Within r2SCAN+D3, B2 CsCl is found to have a compressional wave velocity vp of 2.97 km s⁻¹, a S-wave velocity VS of 1.72 km s⁻¹ and a ΘD of 174 K. Experiment gives CsCl (Pm-3m) a longitudinal speed of sound of 2.839 km/s (CsCl structure, polycrystal, derived from elastic constants and density, VRH average), a transverse speed of sound of 1.586 km/s (CsCl type, 298 K, Hill average from single-crystal constants, ultrasonic pulse) and a Debye temperature of 166 K.
A15 Nb3Al was studied in revTPSS, where its compressional wave velocity vp equals 5.51 km s⁻¹, its S-wave velocity VS equals 2.30 km s⁻¹ and its ΘD equals 287 K. In experiments on it, the longitudinal speed of sound is 5.76 km/s (polycrystal, 300 K) and the Debye temperature is 290 K.